Computed values

Mo3WS8 (space group Imm2) was studied in rVV10, where its formation energy equals -1.0 eV per atom. Ge1 Si2 (space group P63/mmc, #194) was studied in PET-OMat-S (machine-learned potential), where its formation energy equals 0.5 eV per atom. Fe1 Ir7 (space group Fm-3m, #225) was studied in LDA (remark: not the ground state; doubtful), where its formation energy equals 0.0 eV per atom. Within r²SCAN, Nb1 Sn5 (space group Pmma, #51) is found to have a formation energy of 0.1 eV per atom. Within SCAN+rVV10, Al1 Ni1 S7 Y3 (space group P63, #173) (remark: doubtful: it includes the strain energy of another functional's geometry) is found to have a formation energy of -1.9 eV per atom. Within LDA, Ni1 Si2 (space group Pnnm, #58) (remark: doubtful: it includes the strain energy of another functional's geometry) is found to have a formation energy of -0.3 eV per atom. As measured, Ni1 Si2 (Fm-3m) has a formation enthalpy of -0.321 eV/atom (298 K). Fe6 Ga1 N2 Rh1 (space group R-3m, #166) was studied in r²SCAN, where its formation energy equals -0.1 eV per atom. Within r2SCAN+rVV10, Fe1 Nb8 (space group Fmmm, #69) is found to have a formation energy of 0.0 eV per atom. Within SCAN, Sn5Se6 (space group R-3m) (remark: doubtful: it includes the strain energy of another functional's geometry) is found to have a formation energy of -0.4 eV per atom. B1 Hg1 Li1 O3 (space group P-6, #174) was studied in r²SCAN, where its formation energy equals -1.8 eV per atom. Cs6 Sn6 Tl6 Zn1 (space group R-3, #148) was studied in PBEsol, where its formation energy equals -0.2 eV per atom. Within r²SCAN, NiPd9Sn2 (space group P-3m1) is found to have a formation energy of -0.3 eV per atom. Ca1 Ge1 Ir1 (space group Pnma, #62) was studied in r²SCAN, where its formation energy equals -0.7 eV per atom. A configurationally random alloy of V0.125Sn0.875O2 (space group Cmmm, #65) was studied in r2SCAN+U (remark: The cell didn't keep the structure that is given, since the atoms of one kind of site moved 0.13 Å together, so its values are those of a distorted form), where its formation energy equals -2.0 eV per atom. Within r2SCAN+rVV10, Ba2 Hf1 Se4 (space group I4/mmm, #139) is found to have a formation energy of -2.0 eV per atom. Within PBEsol, Au2MgGeS4 (space group Pmn21) is found to have a formation energy of -0.4 eV per atom. Within LDA, In4 Lu1 S8 Sc1 (space group C2/m, #12) (remark: doubtful: it includes the strain energy of another functional's geometry) is found to have a formation energy of -1.1 eV per atom. CoNi2 (space group Cmcm) was studied in r²SCAN, where its formation energy equals 0.0 eV per atom. Within vdW-DF-cx, Au1 Cu1 La1 Sn2 (space group I-4m2, #119) is found to have a formation energy of -0.5 eV per atom. Bi1 S8 Ti4 (space group F-43m, #216) was studied in r²SCAN, where its formation energy equals -1.3 eV per atom. Ga4 Sr3 Zn2 (space group P-6m2, #187) was studied in r²SCAN, where its formation energy equals -0.5 eV per atom. Within PBEsol, C1 N1 V2 Zr2 (space group P2/m, #10) is found to have a formation energy of -0.9 eV per atom. Within r²SCAN, Ca7RhN6 (space group Ibam) is found to have a formation energy of -0.8 eV per atom. Within HSE06, Te1 Ti3 (space group Pm-3n, #223) is found to have a formation energy of -0.4 eV per atom.